Within LDA, ZrSnS3Se in P3m1, #156 is found to have a conventional cell volume of 132.2 Å³ and a number of formula units Z of 1.

Within r2SCAN, Ba3CaN2O in P4/mmm, #123 is found to have a conventional cell volume (7 atoms) of 172.2 Å³.

Tb6PdNi12Cd4 in Im-3m, #229 was studied in PBE, where its cell volume equals 787.5 Å³, its number of formula units Z equals 2 and its volume per atom equals 17.12 Å³.

SiGeS4 in P21 was studied in PET-MAD-S 1.6+D3(BJ) (machine-learned potential), where its cell volume V equals 284.4 Å³ and its number of atoms in the cell equals 12.

Ti2Ru in P-3m1, #164 was studied in MACE-MPA-0 (machine-learned potential), where its conventional cell volume equals 90.53 Å³, its number of formula units Z equals 2 and its volume per atom equals 15.09 Å³.

Ti2CdC MAX phase was studied in r²SCAN+rVV10, where its conventional cell volume equals 118.1 Å³, its number of formula units Z equals 2 and its volume per atom equals 14.76 Å³.

Within PBE, ordered Si0.5Ge0.25Sn0.25 in P-4m2, #115 is found to have a unit cell volume of 99.59 Å³, a number of atoms in the cell of 4 and a volume per atom of 24.90 Å³.

Within optB88-vdW, InGaAsSb in R3m is found to have a cell volume (hexagonal axes) of 366.6 Å³ and a number of atoms in the cell of 12.

Rb3TaTe4 in I-43m was studied in r²SCAN+rVV10, where its cell volume V equals 665.9 Å³ and its number of atoms in the cell equals 16.

ZnHgSeTe in R3m was studied in rSCAN, where its cell volume V (hexagonal axes) equals 348.1 Å³ and its number of atoms in the cell equals 12.

InB3N2As2 in Pmm2, #25 was studied in rev-vdW-DF2, where its unit cell volume (8 atoms) equals 121.2 Å³ and its volume per atom equals 15.15 Å³.

Within HSE06, Tl2TiF6 in P-3m1, #164 is found to have a volume of the unit cell (Z = 1) of 155.5 Å³ and a volume per atom of 17.28 Å³.